Compound  Symmetry  Method  Result
Hf2SnN MAX phase  -  r2SCAN meta-GGA  EFG V_zz (Hf) 6.99 ×10²¹ V/m²; η of the EFG at Hf 0.00; modulus of the hafnium nuclear quadrupole coupling e²Qq/h 570 MHz; highest pure quadrupole resonance frequency of hafnium 122 MHz; EFG V_zz (Sn) -23.5 ×10²¹ V/m²; η of the EFG at Sn 0.00
Cs2Na2ZnAs2  R-3m  r²SCAN+rVV10  EFG V_zz (Cs) -0.189 ×10²¹ V/m²; η of the EFG at Cs 0.00; modulus of the cesium nuclear quadrupole coupling e²Qq/h 0.016 MHz; highest pure quadrupole resonance frequency of cesium 0.003 MHz; EFG V_zz (Na) 1.38 ×10²¹ V/m²; η of the EFG at Na 0.00
monoclinic Na2PbUS4  P2/m  r2SCAN meta-GGA  EFG V_zz (Pb) 2.08 ×10²¹ V/m²; η of the EFG at Pb 0.17
CsNaCoBr4  P21/m  r²SCAN+U+rVV10  EFG V_zz (Cs) -4.36 ×10²¹ V/m²; η of the EFG at Cs 0.67; modulus of the cesium nuclear quadrupole coupling e²Qq/h 0.361 MHz; highest pure quadrupole resonance frequency of cesium 0.074 MHz; EFG V_zz (Na) -0.64 ×10²¹ V/m²; η of the EFG at Na 0.14